First-principles data

* NiSiSe in Pca2₁: r²SCAN volume per atom 15 Å3/atom
* TiMoN in Imma: MACE-MPA-0 (machine-learned potential) formation energy from the elements -0.9 eV/atom
* mullite-type Al₅O₆(BO₃): NEVPT2 ⁴A2→⁴T2 transition energy of Cr³⁺ 2.29 eV, ⁴A2→⁴T1(F) transition energy of Cr³⁺ 3.36 eV
* LiHg₂In in P4/mmm: r²SCAN+rVV10 solar absorptance of a flat surface 15 %, −ε′/ε″ (532 nm) 2.05, optical reflectivity at a wavelength of 532 nm 84 %, luminous transmittance in daylight (10 nm film) 18 %, reflectance difference between polarizations at 532 nm 7 points, plasma frequency anisotropy ω_p,mid/ω_p,max along the principal axes 0.91
* BaSi₂ in P6₃/mmc: r²SCAN total magnetic moment per atom 0.0 Bohr magnetons per atom
* Fr₂CoO₃ in Cm: r²SCAN+U largest local moment 2.85 μ_B, net magnetization 0.00 T, energy of the lowest non-ferromagnetic order relative to the ferromagnetic state -277 meV per magnetic atom
* RuSi in P6₃/mmc: PBEsol minimum optical phonon frequency ω_min at the Γ point (imaginary modes negative) 158.5 cm-1
* RbLiSi₂O₅ in Cc: DD-r²SCANH with spin-orbit coupling E_g^dir − E_g (DD-r2SCANH) 0.00 eV
* Pd₅In₃ in Pbam: r²SCAN mass per unit volume 10.88 g cm⁻³, E_compound − E_competing phases -1 meV atom⁻¹, cohesive energy of the solid 4.04 eV/atom, Fermi-level density of states 0.41 per eV per atom
* Na₄AgCl₅ in Immm, under uniaxial strain of -1.5% in the [010] direction: PBE electron effective mass 0.45 m₀
* ThNi₉Si₄ in I4₁/amd: r²SCAN mass per unit volume 7.88 g cm⁻³, cohesive energy of the solid 5.00 eV/atom, Fermi-level density of states 0.89 per eV per atom
* (SOCl2)2(Cl2) in P-1: r²SCAN+D4 mass per unit volume 2.04 g cm⁻³, E_compound − E_competing phases 10 meV atom⁻¹
* CoF3 in C2/c, double counting: following, kelvin: 600: PBEsol+DMFT at 600 K, paramagnetic computed paramagnetic-phase band gap from dynamical mean-field theory 4.3 eV, maximum single-axis long-lived local moment of the paramagnetic phase from DMFT 3.8 μ_B, maximum root-mean-square z component of the instantaneous local moment in DMFT 3.83 μ_B
* K₇Li₈Sb₃ in P3̄m1: r²SCAN volume per atom 39 Å3/atom
* Mg₂PbAs₂ in P3̄m1: r²SCAN+rVV10 mass per unit volume 5.55 g cm⁻³, E_compound − E_competing phases 10 meV atom⁻¹, cohesive energy of the solid 3.12 eV/atom
* PrAgBr₄ in P3: HSE06 (remark: 4f levels left out) computed minimum direct energy gap 4.13 eV
* FeCrO₄ in Cmmm: r²SCAN+U shear modulus of elasticity 101 GPa, Young's modulus of elasticity 261 GPa
* DyNbN₂ in P6₃/mmc: r²SCAN formation energy from the elements -1.7 eV/atom
* Mg3LuSc2 in P-3m1: PET-OMAD-S (machine-learned potential) S-wave velocity of the polycrystalline material 2.381 km/s, Debye temperature Θ_D from the average sound velocity 276.6 K
* Mg₂Ru₄SnSb in R3̄m: r²SCAN formation energy from the elements -0.2 eV/atom
* Ca₃CoO₅ in P4/ncc: r²SCAN+U mass per unit volume 3.52 g cm⁻³, E_compound − E_competing phases 86 meV atom⁻¹
* Co3Al2Si in P-3m1: PBE mass per unit volume 6.35 g cm⁻³, E_compound − E_competing phases 21 meV atom⁻¹, cohesive energy of the solid 4.99 eV/atom, Fermi-level density of states 0.38 per eV per atom
* GaNbO₄ in C2/m: HSE06 computed minimum direct energy gap 5.41 eV
* Mg5Pb in R-3m: r²SCAN formation energy from the elements 0.0 eV/atom